Computed values

With DFT-r2SCAN, we obtain for Sc<sub>4</sub>Se<sub>3</sub>S (#65) a cell volume V of 315.7 Å³, a number of formula units Z of 2 and a volume per atom of 19.73 Å³.

Calculations on NbRhSi (#62) with revTPSS yield a cell volume V (12 atoms) of 173.8 Å³ and a volume per atom of 14.48 Å³.

Calculations on Al(SH)S (#36) with r2SCAN+rVV10 yield a cell volume V of 277.0 Å³ and a number of atoms in the cell of 16.

With DFT (LDA), we obtain for Mg3Sc2Fe (P4/mmm) a cell volume V (Z = 1) of 114.8 Å³.